Within DFT (r2SCAN), B3 MgS is found to have a volume of the conventional unit cell of 181.5 Å³, a number of atoms in the cell of 8 and a volume per atom of 22.69 Å³.

Within DFT (r2SCAN), ErSnTe (P4/nmm) is found to have a volume of the conventional unit cell (6 atoms) of 165.5 Å³.

Sr6Ni5O15 (R32) was studied in r2SCAN+U, where its volume of the conventional unit cell (hexagonal axes) equals 966.4 Å³, its number of atoms in the cell equals 78 and its volume per atom equals 12.39 Å³.

Within r2SCAN+rVV10, AgCuCdSiTeSe3 (P1) is found to have a volume of the conventional unit cell of 199.3 Å³ and a number of atoms in the cell of 8.